DFT results

Formula & Space group & Case & Theory & Remark & Result \\
\hline
a-Al$_{0.4286}$N$_{0.1429}$O$_{0.4286}$ & - & - & r2SCAN+rVV10 & a learned potential made the glass; this method failed its lab check; its conductivities tend to be low & Allen-Feldman thermal conductivity at 300 K 1.58 W/(m K); thermal diffusivity at 300 K 0.645 mm²/s \\
MnGa$_2$I$_4$Br$_4$ & C2/m & - & HSE06 hybrid DFT & - & calculated least direct gap 3.41 eV; calculated band gap with spin-orbit coupling 3.20 eV \\
Ta$_2$NbPt$_8$ & C2/m & - & r2SCAN meta-GGA & - & states at the Fermi level 0.41 per eV per atom \\
BaGa$_2$As$_2$ & P2$_1$/c & (10$\bar{1}$) surface, Ga termination above BaGaAs$_2$, from the bulk band edges & HSE06 hybrid DFT & - & surface ionization energy 4.04 eV \\
CuNiSnO4 & Imma & - & r2SCAN+U & - & electrons per atom (filled shells, Cu 3d) 9.2; band centre from the valence band top (filled shells, Cu 3d) -4.10 eV; electrons per atom (filled shells, Ni 3d) 8.2; band centre from the valence band top (filled shells, Ni 3d) -2.75 eV; electrons per atom (filled shells, Sn 5s) 0.7; band centre from the valence band top (filled shells, Sn 5s) -7.21 eV \\
K3CdBr5 & I4/mcm & - & r2SCAN+rVV10 & - & energy above hull 47 meV/atom; cohesive energy 2.92 eV/atom; density 3.59 g/cm³ \\
Rb$_2$TaCl$_6$ & Fm$\bar{3}$m & (111) surface, t$_{film}$ = 23.0 Å & TASK & - & work function 2.92 eV \\
Fe4GeAs3 & Pm & - & r2SCAN meta-GGA & - & nearest neighbours (Fe–As) 2.33 Å; nearest neighbours (Fe–Ge) 2.38 Å \\
MnPt$_2$Se$_6$ & C2/m & - & HSE06 hybrid DFT & - & calculated layer band gap 0.95 eV \\
K$_4$CdCl$_6$ & R$\bar{3}$c & temp. 300 K & r2SCAN+rVV10 & - & lattice thermal conductivity (a) 0.60 W/(m K); lattice thermal conductivity (b) 0.60 W/(m K); lattice thermal conductivity (c) 0.84 W/(m K) \\
Sr3Cu2Al9 & Immm & - & r2SCAN meta-GGA & - & colour CIELAB (L*) 81; colour CIELAB (a*) 1; colour CIELAB (b*) 0.00; colour CIELAB (C*) 1 \\
K$_3$B$_3$O$_4$(OH)$_4$·2H$_2$O & Cmc2$_1$ & - & r2SCAN meta-GGA & - & refractive indices for light polarised (along a) 1.539; refractive indices for light polarised (along b) 1.536; refractive indices for light polarised (along c) 1.494 \\
RhPd$_2$Pt$_2$ & C2/m & - & r2SCAN meta-GGA & - & mean Bader basin volume (Rh) 14.0 Å³; mean Bader basin volume (Pd) 14.0 Å³; mean Bader basin volume (Pt) 16.2 Å³ \\
LiMg2RuH7 & P63/mmc & interstitial Mg & r2SCAN with HSE06 band edges & further charges may be stable & transition level above valence band (+1/0) 3.66 eV; transition level below conduction band (+1/0) 0.88 eV \\
V$_3$Cr$_3$Sn$_2$ & R32 & - & r2SCAN meta-GGA & - & electrons per atom (filled shells, Sn 5p) 3.3; band centre from the Fermi level (filled shells, Sn 5p) -3.65 eV \\
ordered K$_{1.5}$Na$_{0.5}$TlCl$_3$ & C2/m & - & HSE06 hybrid DFT & - & calculated band gap 4.80 eV \\
CrWFe10 & Cm & - & PET-OMat-S (machine-learned potential) & without LO-TO splitting & top optical phonon 308 cm⁻¹ \\
Zr$_6$IrIn & R$\bar{3}$ & - & r2SCAN meta-GGA & - & field gradient Vzz (Zr) 9.17 ×10²¹ V/m²; field gradient's asymmetry (Zr) 0.83; quadrupole coupling size (Zr) 39.0 MHz; highest NQR line (Zr) 10.6 MHz; field gradient's asymmetry (In) 0.00 \\
CaSn$_2$O$_5$ & C2/c & - & r2SCAN meta-GGA & - & mean electron mass 0.32 electron masses \\
normal spinel MgAl$_2$O$_4$ & - & - & PBE0 & - & calculated band gap 7.94 eV \\
Sc$_2$Se$_3$ & C2/m & interstitial lithium, Δμ at the growth limit of lowest defect ΔH$_f$ & r2SCAN with HSE06 band edges & - & formation energy with Fermi level at valence band top (charge +1) -1.43 eV; formation energy with Fermi level at valence band top (charge 0) -0.04 eV \\
Y$_4$SnSb$_3$ & Pm$\bar{3}$m & - & r2SCAN+rVV10 & - & interband ε2 (3 eV) 10; interband ε2 (5 eV) 9.1 \\
TiV3Mo3 & P-1 & - & r2SCAN meta-GGA & - & bulk modulus 192 GPa \\
Rb2S2 & Immm & - & HSE06 hybrid DFT & - & calculated least direct gap 2.96 eV; calculated band gap with spin-orbit coupling 2.75 eV \\
Mn$_5$Ge & P$\bar{3}$m1 & - & r2SCAN+SOC & - & net moment 3.08 μB per atom \\
Fm-3m Al(111) on R-3m RbTbS2(10-14) & - & - & r2SCAN+rVV10 & this method failed a lab check: work of separation & work of separation 0.575 J/m² \\
Zr$_6$Ge$_2$Si$_9$P & P$\bar{1}$ & (001) surface & RPBE & on (001), next to P and Zr & barrier to splitting gaseous H2 in RPBE 0.78 eV; transition-state energy for splitting H2 in RPBE 0.78 eV \\
ordered MgHf$_{0.5}$Zr$_{0.5}$O$_3$ & R3 & - & G0W0 from r2SCAN (with r2SCAN's spin-orbit coupling added) & - & calculated least direct gap by G0W0 with spin-orbit coupling 7.53 eV; calculated excess of the least direct gap over the band gap by G0W0 with spin-orbit coupling 0.07 eV \\
Sr$_4$Bi$_2$Se & I$\bar{4}$2d & - & r2SCAN meta-GGA & - & density 5.68 g/cm³; energy above competing phases 33 meV/atom; cohesive energy 3.48 eV/atom \\
Li$_3$VSe$_2$Te$_2$ & Cmm2 & in the Li$_3$NbSe$_2$Te$_2$ lattice & MACE-MPA-0 (machine-learned potential) & without LO-TO splitting & top optical phonon 398 cm⁻¹ \\
Sr3Al4O9 & P-1 & holes & r2SCAN + SOC & The holes are so heavy that they may hop rather than move in bands, which the calculation assumes & Seebeck coefficient at 600 K (doping 1e+18 per cm³) 811 μV/K; Seebeck coefficient at 600 K (doping 1e+19 per cm³) 612 μV/K; Seebeck coefficient at 600 K (doping 1e+20 per cm³) 414 μV/K; Seebeck coefficient at 600 K (doping 1e+21 per cm³) 216 μV/K \\
Cu$_2$HgSiS$_2$Se$_2$ & Fmm2 & (110) surface, t$_{film}$ = 13.9 Å & PET-OMAD-S (machine-learned potential) & - & surface energy 0.54 J/m² \\